According to r2SCAN meta-GGA, Ti3Zn4 in R-3 has a colour CIELAB (L*) of 78, a colour CIELAB (a*) of 1, a colour CIELAB (b*) of 2 and a colour CIELAB (C*) of 2.
At the r2SCAN meta-GGA level, MgAg4Zn5 in P4/mmm shows a colour CIELAB (L*) of 88, a colour CIELAB (a*) of 1, a colour CIELAB (b*) of 1 and a colour CIELAB (C*) of 1.
According to r2SCAN+rVV10, BaPtBi in P-6m2 has a colour CIELAB (L*) of 73, a colour CIELAB (a*) of -3, a colour CIELAB (b*) of 14 and a colour CIELAB (C*) of 15.
At the r2SCAN meta-GGA level, La2Cu5Zn in Cmcm shows a colour CIELAB (L*) of 80, a colour CIELAB (a*) of 5, a colour CIELAB (b*) of 5 and a colour CIELAB (C*) of 7.